When Mg7In [Fm-3m, no. 225] is calculated with r²SCAN, the lattice constant a is 8.958 Å, the density is 2.633 g/cm³ and the mean distance to the nearest neighbour is 3.167 Å.

We ran r²SCAN on Zr(Se2O5)(SeO4) [Cc, no. 9] and found that its elastic constant (C11) is 82.5 GPa, its elastic constant (C12) is 27.7 GPa, its elastic constant (C13) is 37.0 GPa, its elastic constant (C22) is 58.9 GPa, its elastic constant (C23) is 23.0 GPa and its elastic constant (C33) is 48.9 GPa.

We ran r²SCAN on Sc3ZrCo [C2/m] and found that its states at the Fermi level is 0.95 per eV per atom.

When CoMn2TiO6 [R3, no. 146] (evaluated at temperature T = 300 K) is calculated with r2SCAN+U, the frequency below which heat is carried (50%) is 78 cm-1 and the frequency below which heat is carried (90%) is 192 cm-1.